## rhombohedral Cl2 Cs1 I1 (R-3m)
DFT-r2SCAN results
magnetization M: 0.0 μB/atom

## tetragonal Mg1 Mn2 Si2 (I4/mmm)
DFT-r2SCAN results
magnetization M: 0.0 μB/atom